* rubidium titanium fluoride (RbTiF4) in #127: HSE06 maximum magnitude of the atomic-sphere moment μ(Ti) 0.70 μ_B
* NH4Fe3(SO4)2(OH)6 in #5: HSE06 maximum magnitude of the atomic-sphere moment μ(Fe) 4.07 μ_B
* C7H12Cl3CuNO in #2: HSE06 maximum magnitude of the atomic-sphere moment μ(Cu) 0.69 μ_B
* sodium titanium iodide (NaTiI4) in #10: HSE06 maximum magnitude of the atomic-sphere moment μ(Ti) 0.95 μ_B
* Cs3Mn2Br2Cl5 in I4/mmm: HSE06 maximum magnitude of the atomic-sphere moment μ(Mn) 4.50 μ_B
* CdNiGe2O6 in C2/c: HSE06 maximum magnitude of the atomic-sphere moment μ(Ni) 1.73 μ_B
* RaSrMnAmO6 in #216: HSE06 maximum magnitude of the atomic-sphere moment μ(Am) 4.51 μ_B, maximum magnitude of the atomic-sphere moment μ(Mn) 2.73 μ_B
* silver cobalt fluoride (AgCoF3) in #167: HSE06 maximum magnitude of the atomic-sphere moment μ(Co) 2.65 μ_B
* strontium gallium titanium oxide (Sr3GaTi2O9) in #164: HSE06 maximum magnitude of the atomic-sphere moment μ(O) 0.14 μ_B
* potassium silver lead fluoride (K2AgPbF8) in #2: HSE06 maximum magnitude of the atomic-sphere moment μ(Ag) 0.57 μ_B, maximum magnitude of the atomic-sphere moment μ(F) 0.11 μ_B
* iron protactinium osmium oxide (FePaOsO6) in #15: HSE06 maximum magnitude of the atomic-sphere moment μ(Fe) 3.43 μ_B, maximum magnitude of the atomic-sphere moment μ(Os) 1.33 μ_B, maximum magnitude of the atomic-sphere moment μ(O) 0.10 μ_B
* Mn(NH2SO3)2·4H2O in #14: HSE06 maximum magnitude of the atomic-sphere moment μ(Mn) 4.29 μ_B
* lithium thallium manganese iodide (LiTl2MnI6) in #2: HSE06 maximum magnitude of the atomic-sphere moment μ(Mn) 4.36 μ_B
* AgPd3F9 in C2/c: HSE06 maximum magnitude of the atomic-sphere moment μ(Pd) 0.63 μ_B
* BaLa2CuO5 in I4/mcm: HSE06 maximum magnitude of the atomic-sphere moment μ(Cu) 0.70 μ_B
* Na6CoBr8 in R-3m: HSE06 maximum magnitude of the atomic-sphere moment μ(Co) 2.71 μ_B
* potassium cobalt fluoride (K2CoF6) in #225: HSE06 maximum magnitude of the atomic-sphere moment μ(Co) 0.93 μ_B
* calcium yttrium bismuth oxide (CaY2BiO6) in #146: HSE06 maximum magnitude of the atomic-sphere moment μ(O) 0.18 μ_B, maximum magnitude of the atomic-sphere moment μ(Bi) 0.12 μ_B
* Yb2CoRhO6 in C2/m: HSE06 maximum magnitude of the atomic-sphere moment μ(Yb) 0.98 μ_B
* strontium cobalt neptunium oxide (SrCoNpO5) in #15: HSE06 maximum magnitude of the atomic-sphere moment μ(Co) 2.47 μ_B, maximum magnitude of the atomic-sphere moment μ(Np) 1.08 μ_B
* sodium magnesium cobalt fluoride (Na2MgCoF7) in #74: HSE06 maximum magnitude of the atomic-sphere moment μ(Co) 3.23 μ_B, maximum magnitude of the atomic-sphere moment μ(F) 0.11 μ_B
* Sr2Ag(PO4)2 in #12: HSE06 maximum magnitude of the atomic-sphere moment μ(Ag) 0.52 μ_B
* Sr6FeIr2O12 in C2/m: HSE06 maximum magnitude of the atomic-sphere moment μ(Fe) 3.97 μ_B, maximum magnitude of the atomic-sphere moment μ(Ir) 0.74 μ_B, maximum magnitude of the atomic-sphere moment μ(O) 0.23 μ_B
* thorium protactinium oxide (ThPa3O8) in #166: HSE06 maximum magnitude of the atomic-sphere moment μ(Pa) 0.80 μ_B